Calculated properties

zinc blende AlP (space group F4̄3m), antisite Al on the P sublattice by r2SCAN with HSE06 band edges (remark: further charges may be stable) => relaxation energy (hole capture at charge 0) 0.37 eV, mean phonon energy (hole capture at charge 0) 33 meV, lower bound on the Huang Rhys factor (hole capture at charge 0) 11.1
Sr₂GeO₄ (space group P2₁/c), vacant O site, site 4e at 0.33 0.75 0.31 by DD-RSH-CAM (remark: further charges may be stable) => relaxation energy (hole capture at charge 0) 1.22 eV, mean phonon energy (hole capture at charge 0) 55 meV, lower bound on the Huang Rhys factor (hole capture at charge 0) 22.4, classical barrier to nonradiative capture (hole capture at charge 0) 1.43 eV, emission peak if radiative (hole capture at charge 0) 2.65 eV
stannite Cu₂ZnGeS₄, vacant Ge site by r2SCAN with HSE06 band edges => relaxation energy (hole capture at charge -2) 0.09 eV, emission width at 300 K (hole capture at charge -2) 0.16 eV